Task: estimate the r²SCAN+rVV10 with HSE06 band edges result for cubic SrS (100) on top of cubic BaSnO₃ (110), coincidence cell 3.
Answer: valence band offset E_v(SrS) − E_v(BaSnO₃) 1.97 eV and conduction band offset E_c(SrS) − E_c(BaSnO₃) 2.80 eV

Q: What does r²SCAN+rVV10 with HSE06 band edges give for cubic GaAs (110) on top of cubic Ca₃PN (110)?
A: The valence band offset E_v(GaAs) − E_v(Ca₃PN) is -0.59 eV and the conduction band offset E_c(GaAs) − E_c(Ca₃PN) is -0.90 eV.

Task: estimate the r²SCAN+rVV10 with HSE06 band edges result for cubic TbNiSb (110) on top of monoclinic Cu₂SiSe₃ (010) (remark: 4f levels left out).
Answer: valence band offset E_v(TbNiSb) − E_v(Cu₂SiSe₃) 0.546 eV and conduction band offset E_c(TbNiSb) − E_c(Cu₂SiSe₃) -0.420 eV